Au4Ga in P21/m, #11 was studied in r²SCAN, where its magnetic moment equals 0.00 μB/formula unit.

Within PBEsol, Fe4Co3 in I4/mmm, #139 is found to have a magnetic moment per formula unit of 15.72 μB.

Within HSE06, Tl3AsO4 in P63, #173 is found to have a magnetic moment of 0.00 μB/formula unit.

Within LDA, Ti2TaCo6Al3 in Pmm2, #25 is found to have a magnetic moment of 0.00 μB/formula unit.

Cr3Co in Pm-3n was studied in LDA, where its total spin moment per formula unit equals 0.00 μB.

Within r²SCAN, NdCuAl3 in I4mm, #107 (remark: 4f moments left out) is found to have a total magnetic moment of 0.00 μB per formula unit.

Within HSE06, AgTaWO6 in Ima2, #46 is found to have a net magnetic moment of 0.00 μB/formula unit.

Ra2Ba4Er3Pa3O18 in C2/m, #12 was studied in r²SCAN+rVV10 (remark: 4f moments left out), where its total spin moment per formula unit equals 0.00 μB.